1. Tb<sub>2</sub>B<sub>2</sub>C<sub>3</sub> (#65): r²SCAN C–C nearest-neighbor distance 1.33 Å, nearest-neighbour B–C distance 1.54 Å, nearest-neighbour Tb–C distance 2.55 Å
2. C6H6CuN2O4 (C2/c): r2SCAN+rVV10 root mean square displacement (RMSD) of Cu along the crystallographic a axis at 298 K 0.107 Å, Cu rms displacement from equilibrium along b, ⟨u_b²⟩^(1/2), at 298 K 0.108 Å, rms displacement of Cu along c at 298 K 0.119 Å, root mean square displacement (RMSD) of C along the crystallographic a axis at 298 K 0.122 Å, C rms displacement from equilibrium along b, ⟨u_b²⟩^(1/2), at 298 K 0.117 Å, rms displacement of C along c at 298 K 0.158 Å
3. ScPd<sub>2</sub>In<sub>7</sub> (#139): r²SCAN ρλ along the worst axis 27.0 ×10⁻¹⁶ Ω m²
4. FeCo<sub>4</sub>Zn<sub>2</sub> (#65): r²SCAN calculated energy gap 0.00 eV
5. BaRe<sub>2</sub>O<sub>8</sub> (#164): r2SCAN+rVV10 formation energy relative to the convex hull 54 meV per atom, cohesive energy per atom 5.89 eV per atom, mass density 5.46 g/cc, ΔE<sub>f</sub> with SOC -2.151 eV per atom [observed: BaRe2O8 (phase not stated): density = 5.91 g/cm³]
6. w-AlN: GGA-PBEsol lowest zone-center optical phonon frequency (negative if imaginary) 235.4 1/cm, ⟨ε<sub>∞</sub>⟩ 4.563, static refractive index n(0) averaged over directions 2.136, birefringence n<sub>∥</sub> − n<sub>⊥</sub> relative to the optic axis 0.054 [observed: electronic permittivity = 4.6, refractive index = 2.15 (infrared)]
7. La<sub>4</sub>BiNSe<sub>2</sub> (#63): r2SCAN+rVV10 calculated energy gap including spin-orbit interaction 0.00 eV
8. RbBa2O6At (R-3): r²SCAN lowest zone-center optical phonon frequency (negative if imaginary) 69.62 1/cm, ⟨ε<sub>∞</sub>⟩ 3.486, static refractive index n(0) averaged over directions 1.867, birefringence n<sub>∥</sub> − n<sub>⊥</sub> relative to the optic axis 0.001
9. BeZnPo<sub>2</sub> (#122): HSE06+D3 formation energy -0.18 eV per atom
10. TiIr<sub>2</sub>Ga (#123): WC (remark: doubtful: it includes the strain energy of another functional's geometry) formation energy -0.70 eV per atom
11. ordered PbZr<sub>0.5</sub>Ti<sub>0.5</sub>O<sub>3</sub> (#160), holes: r2SCAN + SOC thermopower S with 1e+18 carriers/cm³ at 900 K 708 μV K⁻¹, thermopower S with 1e+19 carriers/cm³ at 900 K 510 μV K⁻¹, thermopower S with 1e+20 carriers/cm³ at 900 K 313 μV K⁻¹, thermopower S with 1e+21 carriers/cm³ at 900 K 134 μV K⁻¹
12. TiNb<sub>5</sub>Al<sub>2</sub> (#115): GGA-PBEsol formation energy -0.19 eV per atom
13. YTaB4 (P6/mmm): r²SCAN net magnetic moment μ 0.00 μ_B/atom
14. ScRhAuZn (#216), gold-197 Mössbauer spectra: r²SCAN quadrupole splitting ΔE<sub>Q</sub> of Au 0.00 mm/s
15. Ba3Al2F12 (Pnnm), interstitial F: r2SCAN with HSE06 band edges (+/0) thermodynamic transition level above the valence band edge 1.44 eV, (+/0) thermodynamic transition level below the conduction band edge 7.78 eV, (0/-) thermodynamic transition level above the valence band edge 2.51 eV, (0/-) thermodynamic transition level below the conduction band edge 6.71 eV
16. LiSrCoF<sub>6</sub> (#14): r2SCAN+U vibrational Helmholtz energy A<sub>vib</sub> at 50 K 50 meV per atom, vibrational Helmholtz energy A<sub>vib</sub> at 100 K 47 meV per atom, vibrational Helmholtz energy A<sub>vib</sub> at 200 K 35 meV per atom, vibrational Helmholtz energy A<sub>vib</sub> at 298 K 13 meV per atom, vibrational Helmholtz energy A<sub>vib</sub> at 600 K -92 meV per atom, vibrational Helmholtz energy A<sub>vib</sub> at 1000 K -288 meV per atom
17. SnS (Cmc21), (150) surface, ending in S over Sn and S, from the bulk band edges: r2SCAN+rVV10 conduction band minimum below the vacuum level 4.11 eV [observed: SnS (Pnma): surface electron affinity = 3.65 eV (single crystal, 300 K, XPS and IPES)]
18. Mg<sub>2</sub>TaN<sub>3</sub> (#12), S<sub>N</sub>, site 8j at 0.25 0.17 0.27, in the growth that favours it most: r2SCAN with HSE06 band edges (remark: further charges may be stable) ΔH<sub>f</sub> (E<sub>F</sub> = E<sub>VBM</sub> + E<sub>g</sub>/2) 1.63 eV
19. (11-1)-oriented Cu<sub>2</sub>HgGeTeSe<sub>3</sub> surface (#8): r2SCAN+rVV10 surface formation energy 0.51 J/m²
20. ordered Ca<sub>4</sub>NSbTe<sub>0.5</sub>Se<sub>0.5</sub> (#38): GGA-PBEsol shear sound speed (polycrystalline) 2.958 km s⁻¹, Debye temperature Θ<sub>D</sub> from the average sound velocity 335.0 K
21. Al<sub>7</sub>BN<sub>8</sub> (#8): GW (G₀W₀@r2SCAN) Z<sub>VBM</sub> 0.80, Z(CBM) 0.83
22. CeGaSe<sub>2</sub> (#11): r²SCAN formation energy relative to the convex hull 63 meV per atom, cohesive energy per atom 4.47 eV per atom, mass density 6.23 g/cc
23. C<sub>12</sub>H<sub>14</sub>O<sub>16</sub>Zn<sub>3</sub> (#2): r2SCAN+rVV10 mean atoms-in-molecules (AIM) charge on Zn 1.39 e, mean atoms-in-molecules (AIM) charge on H 0.33 e, mean atoms-in-molecules (AIM) charge on C 0.92 e, mean atoms-in-molecules (AIM) charge on O -1.24 e
24. Li<sub>6</sub>Cu<sub>16</sub>Si<sub>7</sub> (#225): r²SCAN bulk modulus 105 GPa